crystal & symmetry & functional & remark & result \\
\hline
Hf$_2$ZrS$_4$TeSe & Cm & vdW-DF-C09 & - & conventional cell volume 429.8 Å³; number of atoms in the cell 18; volume per atom 23.88 Å³ \\
La$_2$CoC & Immm & r²SCAN+rVV10 & - & unit cell volume 194.3 Å³; number of atoms in the cell 8; volume per atom 24.29 Å³ \\
Sr2Ni2S5O & Amm2 & PET-MAD-S 1.6 (machine-learned potential) & doubtful: it relaxed to a cell whose proportions differ from the given one's by over 8% & conventional cell volume 373.6 Å³; number of formula units Z 2 \\
B$_2$NSb & R3m & WC & - & cell volume (hexagonal axes, Z = 3) 142.3 Å³ \\
anti-CdI2-type Ti2O & P-3m1 & PET-MAD-S 1.6 (machine-learned potential) & - & unit-cell volume (3 atoms) 36.46 Å³; volume per atom 12.15 Å³ \\
Ti2Au3 & I4/mmm & MACE-MPA-0 (machine-learned potential) & - & unit cell volume 173.1 Å³; number of atoms in the cell 10 \\
Hf$_2$C$_3$ & Cmcm & r2SCAN & - & unit-cell volume (Z = 4) 228.3 Å³ \\
Na$_3$ReBr$_8$ & C222 & r²SCAN+rVV10 & - & cell volume 710.2 Å³; number of atoms in the cell 24 \\
hafnium(IV) selenide & P2$_1$/c & PBE & - & conventional cell volume (Z = 4) 284.4 Å³ \\
Sr$_{10}$Ge$_3$Si$_3$ & F222 & PET-OMAD-S (machine-learned potential) & - & cell volume V 2005 Å³; number of formula units Z 4; volume per atom 31.33 Å³ \\
BaAl$_2$H$_2$ & P$\bar{3}$m1 & mBEEF & - & volume of the conventional unit cell 94.71 Å³; number of atoms in the cell 5 \\
H2Al2TeSeO10 & C2 & PBEsol & - & volume of the conventional unit cell (32 atoms) 352.9 Å³; volume per atom 11.03 Å³ \\
WBO3 & C2/c & r²SCAN+U & - & conventional cell volume (Z = 8) 363.2 Å³ \\
MgHg$_2$Zn$_2$Te$_5$ & R3m & LDA & - & volume of the unit cell (hexagonal axes) 930.9 Å³; number of formula units Z 3 \\
ZrSe5 & Cmcm & vdW-DF3-opt2 & - & cell volume (Z = 4) 622.6 Å³; volume per atom 25.94 Å³ \\
MgLaNi$_2$As$_2$ & P$\bar{3}$m1 & HSE06 & - & cell volume V (6 atoms) 102.7 Å³; volume per atom 17.12 Å³ \\
Na$_2$SrLa$_2$CdTe$_2$O$_{12}$ & P1 & r2SCAN & - & conventional cell volume (20 atoms) 269.4 Å³ \\
LuAuO$_2$ & R$\bar{3}$m & HSE06 & - & unit cell volume (hexagonal axes) 189.5 Å³; number of atoms in the cell 12 \\
Mg3ZnO4 & P4/mmm & PBE+D4 & - & cell volume 76.31 Å³; number of atoms in the cell 8 \\
sodium metatantalate & R$\bar{3}$ & PBE & - & unit cell volume (hexagonal axes) 400.9 Å³; number of atoms in the cell 30; volume per atom 13.36 Å³ \\
BaSrZrTiO$_6$ & I$\bar{4}$ & rigid-ion Morse (force field) & doubtful & conventional cell volume 268.7 Å³; number of formula units Z 2; volume per atom 13.44 Å³ \\
BaMg$_4$Ge$_2$Si & P4/mmm & SevenNet-l3i5 (machine-learned potential) & - & unit cell volume 189.5 Å³; number of atoms in the cell 8 \\
defect chalcopyrite cadmium selenogallate & I$\bar{4}$ & LDA & - & cell volume V 341.0 Å³; number of formula units Z 2 \\
HgMn$_4$Cl$_8$ & C2/m & r²SCAN+U & - & volume of the conventional unit cell 634.7 Å³; number of formula units Z 2 \\